Calculated properties

When interstitial Hf in 1T-HfS₂ [P3̄m1] is calculated with HSE06 (remark: further charges may be stable), the transition level above valence band (+2/+1) is 1.78 eV, the transition level below conduction band (+2/+1) is 0.10 eV, the transition level above valence band (+1/0) is 1.86 eV and the transition level below conduction band (+1/0) is 0.02 eV.
When ZnIn3PTe3Se [P1] is calculated with PET-MAD-S 1.6 (machine-learned potential), the shear modulus (Hill average) is 20.25 GPa, the Young's modulus (Hill average) is 50.41 GPa, the highest zone-centre vibration of the computed cell is 316.6 cm⁻¹, the energy of mixing from ZnIn3PTe4 and ZnIn3PSe4 in the P1 structure is 4.176 meV/atom, the Poisson's ratio (Hill average) is 0.245 and the longitudinal speed of sound in a polycrystal is 3.325 km/s.
When orthorhombic CuSbS₂(001) with an orthorhombic Tl₂BeF₄(011) overlayer is calculated with r2SCAN+rVV10, the work of separation is 0.33 J/m², the shortest distance across is 2.19 Å and the interface dipole is -0.51 eV.
We ran r²SCAN on recoil-free γ-ray resonance absorption by tin-119 in Al3 Ba5 In2 Sn1 [P6̄m2] and found that its isomer shift against CaSnO3 or SnO2 (Sn) is 1.98 mm/s, its quadrupole splitting (Sn) is -0.21 mm/s, its field gradient Vzz (Sn) is 2.48 ×10²¹ V/m² and its field gradient's asymmetry (Sn) is 0.00.
When holes in Bi1 O6 Y3 [Cmc2₁] is calculated with r2SCAN + SOC, the highest power factor over relaxation time (300 K) is 4.6 ×10¹⁰ W/(m K² s), the highest power factor over relaxation time (600 K) is 9.1 ×10¹⁰ W/(m K² s) and the highest power factor over relaxation time (900 K) is 11 ×10¹⁰ W/(m K² s).
We ran r²SCAN on Mo5 V1 W6 [Immm] and found that its reflectance (450 nm) is 55 %, its reflectance (550 nm) is 55 %, its reflectance (633 nm) is 56 % and its reflectance (650 nm) is 57 %.
When HfSnS2 [R-3m] is calculated with PET-MAD-S 1.6 (machine-learned potential), the lowest optical phonon at the zone centre (negative if imaginary) is 32.00 cm⁻¹.
We ran HSE06 on a H interstitial in Li4 P2 Sr1 [R3̄m] and found that its transition level above valence band (+1/-1) is 0.88 eV and its transition level below conduction band (+1/-1) is 0.77 eV.
We ran r²SCAN on Ti2Ga on Si(110) and found that its interface energy is 0.33 J/m².
We ran HSE06 on Ag2TiF7 [C2/c] and found that its calculated band gap is 0.9 eV.
We ran HSE06+D3 on L12 FePd3 [Pm-3m] and found that its spin moment of Fe is 3.81 μB and its spin moment of Pd is 0.37 μB. As measured, it has an ordered moment of 3.1 μB (Cu3Au type, for Fe, atomically ordered, neutron diffraction) and an ordered moment of 0.42 μB (ordered, for Pd).
When Al2 O4 Sr1 [Pnma] is calculated with r2SCAN+D3(BJ), the lowest optical phonon at the zone centre (negative if imaginary) is 107.2 cm⁻¹, the mean electronic relative permittivity is 3.404 and the long-wavelength refractive index (mean over directions) is 1.845. In experiments on Al2 O4 Sr1 (P21), the refractive index is 1.649 (at 589 nm, least principal value).
When H1 O1 Y1 [F4̄3m] (using the LaOH cell parameters) is calculated with HSE06+BSE, the binding energy of the lowest direct exciton is 0.490 eV, the energy of the lowest bright exciton is 4.584 eV and the refractive index at 589 nm with excitons is 2.321.
We ran dielectric-dependent PBE0 on GaN with an a-Nb₀.₆Zr₀.₄O₂.₃ overlayer (remark: a learned potential made the glass) and found that its calculated insulator gap is 5.175 eV.
When B3 Ni4 [C2/c] (at a temperature of 600 K) is calculated with r²SCAN (remark: metallic, and in good metals electrons carry most of the heat; by PBEsol, their part is 22 W/(m K) at 300 K; the lattice part leaves out scattering by electrons, so may be too high), the lattice thermal conductivity (a) is 3.9 W/(m K), the lattice thermal conductivity (b) is 3.0 W/(m K) and the lattice thermal conductivity (c) is 2.7 W/(m K).
We ran r2SCAN+rVV10 shifted to the HSE06 gap on TeSe2 [R-3m] and found that its calculated onset above band gap is 0.45 eV, its onset of direct absorption at 10 per μm is 1.24 eV, its direct absorption at 589 nm is 52 per μm and its efficiency of an ideal solar cell 0.5 μm thick by direct absorption is 7.2 %.